DFT results

With GGA-PBEsol, we obtain for ordered K$_{0.5}$Li$_{0.5}$I (P4/mmm) a cell volume per atom of 35.8 Å³ per atom.